monoclinic strontium platinum hafnium oxide (Sr3PtHf2O9) (P21/c); HSE06; magnetic moment 0.00 μB per formula unit
orthorhombic cesium zinc selenide (Cs4ZnSe3) (Pnma); r2SCAN+rVV10; total magnetic moment 0.00 μB per formula unit
tetragonal MnCu3Zn12 intermetallic (P4/mmm); r2SCAN; total spin moment 3.15 μB/formula unit
Co2PtPd (P4/mmm); vdW-DF2; magnetic moment 4.27 μB per formula unit
orthorhombic NaRhSn intermetallic (Pnma); r2SCAN; net moment 0.00 μB/formula unit
cubic beryllium iron silicide (BeFe2Si) (Fm-3m); OFR2; magnetic moment per formula unit 1.13 μB
Ag3Be6O6(BO3) (P-62m); HSE06; total spin moment 0.00 μB/formula unit
orthorhombic CaH2O4Si (Fdd2); r2SCAN+rVV10; magnetic moment 0.00 μB/formula unit